Computed values

* orthorhombic Ba(SCN)Cl·H$_{2}$O [Pnma]: r²SCAN+rVV10 mean Ba on-site force constant 83 N/m, mean C on-site force constant 761 N/m, mean O on-site force constant 564 N/m, mean N on-site force constant 591 N/m, mean H on-site force constant 275 N/m, mean S on-site force constant 220 N/m
* tetragonal Sc$_{8}$Si [I4/mmm], in the Hf$_{8}$Si lattice: GGA-PBEsol bulk modulus B 80 GPa
* trigonal BaTaAsO$_{6}$ [P312]: r²SCAN hull distance 70 meV/atom, E$_{coh}$ 5.86 eV atom⁻¹, D$_{calc}$ 6.14 g/cm^3, formation energy with SOC -2.537 eV atom⁻¹
* Ba2Ta6O15(TeO3)2 [C2/m], (20-1) surface, ending in half a plane of O over O, from the bulk band edges: HSE conduction band minimum below the vacuum level 4.04 eV
* tetragonal silver indium selenide (110) on a tetragonal InGaAs$_{2}$ (100) [zincblende (110)] substrate: r²SCAN+rVV10 with dielectric-dependent hybrid r²SCAN band edges (remark: not checked against measurements) valence band offset ΔE$_{v}$ (positive if lower in the substrate) -0.63 eV, conduction band offset ΔE$_{c}$ (positive if lower in the substrate) -0.18 eV
* monoclinic Sr$_{2}$SnO$_{4}$ [P2$_{1}$/m]: MACE-MPA-0 (machine-learned potential) cell volume per atom 18.5 Å³/atom
* monoclinic HgCd$_{2}$TeSe$_{2}$ [Cm]: r²SCAN theoretical band-gap energy 0.00 eV
* monoclinic Sr$_{2}$CePuO$_{6}$ [P2$_{1}$/c]: r²SCAN+U principal component of the electric field gradient at the strontium site -5.79 ×10²¹ V/m², quadrupole asymmetry parameter for strontium 0.44, modulus of the strontium nuclear quadrupole coupling e²Qq/h 42.7 MHz, highest Sr NQR frequency 7.01 MHz
* cubic beryllium carbide (111) with a cubic titanium nitride (100) overlayer: r²SCAN+rVV10 shortest nearest-neighbour distance across the interface 1.89 Å, potential step due to the interface dipole -0.456 eV
* hexagonal rhodium monotelluride (10$\bar{1}$0) with a cubic TiRu (100) overlayer: r²SCAN+rVV10 work of separation 3.46 J/m^2, shortest nearest-neighbour distance across the interface 2.41 Å, work function difference (film minus the substrate) -0.74 eV
* TaW3Cu [P4/nmm]: revTPSS D$_{calc}$ 17.38 g/cm^3, density of states at the Fermi energy 0.44 per eV per atom
* Li2MgSnS4 [I-4]: mBEEF hole eff. mass (directional harmonic avg.) 0.923 m0
* hexagonal Y$_{3}$TiBi$_{5}$ [P6$_{3}$/mcm]: r²SCAN+rVV10 mean imaginary dielectric constant ε₂ due to interband transitions at wavelengths of 800 to 2500 nm 32
* triclinic GeTeSe [P1], 600 K: r²SCAN+rVV10 cubic-to-harmonic force ratio in percent at classical thermal displacements 26, percent 4-phonon contribution to τ⁻¹ of heat-carrying phonons 24, percentage contribution of tunneling to thermal conductivity 7
* orthorhombic Ca$_{2}$BN$_{2}$F [Pnma], 600 K: r²SCAN cutoff frequency for 50% of the phonon heat transport 84 1/cm, cutoff frequency for 90% of the phonon heat transport 199 1/cm
* triclinic YVSe$_{4}$ [P$\bar{1}$]: r²SCAN+rVV10 shifted to the HSE06 gap long-wavelength refractive index 2.81, optical dielectric constant 7.89, RI at 589 nm 3.51, Δn(λ → ∞) 0.288, optical anisotropy Δn (589 nm) 0.727, photon energy at which the direct absorption coefficient reaches 1 μm⁻¹ 1.95 eV
* tetragonal Sc$_{4}$ZrRu [P4/mmm]: r²SCAN principal component of the electric field gradient at the zirconium site 3.27 ×10²¹ V/m², quadrupole asymmetry parameter for zirconium 0.00, modulus of the zirconium nuclear quadrupole coupling e²Qq/h 13.9 MHz, highest Zr NQR frequency 4.18 MHz, principal component of the electric field gradient at the ruthenium site 5.08 ×10²¹ V/m², quadrupole asymmetry parameter for ruthenium 0.00
* tetragonal PH$_{4}$I [P4/nmm], substitutional Si impurity at the P site, 1 in every 8 substituted: v2-sregTM net spin magnetization integrated over the cell 0.974 μB, maximum atom-resolved spin moment 0.074 μB
* zircon-type TmPO$_{4}$, p-type transport: r²SCAN + SOC S at carrier concentration 1e+18 cm⁻³ and T = 300 K 666 uV/K, S at carrier concentration 1e+19 cm⁻³ and T = 300 K 469 uV/K, S at carrier concentration 1e+20 cm⁻³ and T = 300 K 275 uV/K, S at carrier concentration 1e+21 cm⁻³ and T = 300 K 124 uV/K
* monoclinic InSbBr$_{4}$ [C2/c]: r²SCAN+rVV10 principal component of the electric field gradient at the indium site 2.42 ×10²¹ V/m², quadrupole asymmetry parameter for indium 0.59, modulus of the indium nuclear quadrupole coupling e²Qq/h 45.2 MHz, highest In NQR frequency 7.32 MHz, principal component of the electric field gradient at the antimony site -16.3 ×10²¹ V/m², quadrupole asymmetry parameter for antimony 0.30
* monoclinic BaLaMnSnO$_{6}$ [Cm]: r²SCAN + SOC μ$_{orb}$ of Mn (spins ∥ [0.79 0 1]) -0.025 μB
* triclinic ZnFeSn$_{2}$O$_{6}$ [P1]: r²SCAN+U stiffness coefficient c$_{45}$ -7.8 GPa, stiffness coefficient c$_{46}$ -6.6 GPa, stiffness coefficient c$_{56}$ -11.2 GPa
* orthorhombic Y$_{3}$InS$_{6}$ [Cmc2$_{1}$]: r²SCAN Pugh ratio (K/G) 2.14, v$_{l}$ 5.21 km/s, shear-wave speed c$_{s}$ 2.80 km/s, average sound velocity 3.12 km/s, T$_{D}$ 324 K, minimum lattice contribution to the thermal conductivity 0.73 W/mK
* monoclinic Ba$_{2}$SiSe$_{4}$ [P2$_{1}$/m], substitutional F impurity at the Se site, Wyck. 4f, x/a = 0.01, y/b = 0.51, z/c = 0.28: HSE (+1/−1) transition level above the valence band 2.28 eV, (+1/−1) transition level below the conduction band 0.97 eV
* trigonal TaNb$_{5}$S$_{6}$ [P$\bar{3}$1m], (0001) biaxial strain, ε = +2%: HSE theoretical band-gap energy 0.00 eV
* cubic Sr$_{3}$Sn$_{5}$S$_{12}$ [Ia$\bar{3}$d], Sn/Sr site exchange, charge: 0: r²SCAN+rVV10 energy required to interchange two atoms on nearby lattice sites 0.53 eV
* triclinic Te$_{2}$O$_{3}$F$_{2}$ [P$\bar{1}$], substitutional Al impurity at the Te site, Wyckoff position 2i (0.12, 0.4, 0.22), at the chemical potential limit that most favours the defect: r²SCAN+rVV10 with HSE06 band edges (remark: further charges may be stable) formation energy E$_{f}$ of the defect with charge 0 for a Fermi level at the top of the valence band 3.32 eV, formation energy E$_{f}$ of the defect with charge -1 for a Fermi level at the top of the valence band 4.70 eV
* orthorhombic MgRh$_{2}$B$_{2}$ [Fddd]: r²SCAN cell volume per atom 13.3 Å³/atom
* PuBrCl [P3m1]: r²SCAN+rVV10 mean imaginary dielectric constant ε₂ due to interband transitions at wavelengths of 800 to 2500 nm 12
* Sc$_{0.492}$Y$_{0.508}$N [Fm$\bar{3}$m], disordered solid solution: r²SCAN E$_{f}$ -2.00 eV atom⁻¹
* monoclinic Mo$_{9}$S$_{26}$ [Cm]: r²SCAN+rVV10 total magnetic moment per atom 0.00 μB/atom
* palladium monosilicide/silicon (110) interface, with B segregation: r²SCAN γ$_{int}$ 1.08 J/m^2